We ran DFT-r2SCAN on Nb₂B₃ (space group Cmcm) and found that its superconducting gap is 0.12 meV, its London penetration depth is 41 nm, its coherence length is 830 nm, its Sommerfeld coefficient with phonon enhancement is 4.5 mJ/(K² mol of formula units), its states of both spins at Fermi level is 0.27 per eV per atom and its plasma energy is 5.7 eV.
We ran DFT-r2SCAN on ErMnGe (space group Pnma) and found that its mean energy of a set of vacancies is 1.81 eV.
We ran DFT-r2SCAN on Ba₁₂SrAu₅ (space group Immm) and found that its formation energy is -0.44 eV/atom.
When NaGeTaO₅ (space group C2/c) is calculated with DFT-HSE06, the electronic permittivity is 3.48, the refractive index is 1.87, the birefringence is 0.128, the reflectance below the gap is 0.091 and the electronic polarisability is 11.1 Å³ per formula unit.